| crystal | symmetry | method | result |
|---|---|---|---|
| Nb₃P₂ | Pnma, orthorhombic | r2SCAN | Nb–P nearest-neighbor distance 2.48 Å |
| 1T-PtSe2 | P-3m1 | r2SCAN+rVV10 | Pt–Se nearest-neighbor distance 2.51 Å |